rhombohedral Y2SnAt2 [#166] by r2SCAN+rVV10 -> electron mass (in the ab plane) 0.25 m_e, electron mass (along c) 24 m_e
triclinic C14H14CuN4O6 [#2] by r2SCAN+rVV10 -> electron mass (along b) 3.8 m_e, electron mass (at 2° from a) 36 m_e
triclinic C14H15N3OS2 [#2] by r2SCAN+rVV10 -> electron mass (along a) 1.9 m_e, electron mass (at 16° from b) 11 m_e, electron mass (at 15° from the normal to the ab plane) 28 m_e
orthorhombic La2CuAlS5 [#36] by r2SCAN -> electron mass (along a) 0.53 m_e, electron mass (along c) 0.76 m_e, electron mass (along b) 2.1 m_e
orthorhombic CaCuScTe3 [#62] by r2SCAN+rVV10 -> electron mass (along b) 0.31 m_e, electron mass (along a) 1.2 m_e, electron mass (along c) 3.1 m_e
BaLa2H8 [Immm] by r2SCAN -> electron mass (along a) 0.80 m_e, electron mass (along b) 1.8 m_e, electron mass (along c) 2.5 m_e
RaAg2GeSe4 [I222] by r2SCAN+rVV10 -> electron mass (along c) 0.39 m_e, electron mass (along a) 0.40 m_e, electron mass (along b) 0.49 m_e
hexagonal ErZn3P3 [#194] by r2SCAN -> electron mass (in the ab plane) 0.34 m_e, electron mass (along c) 3.8 m_e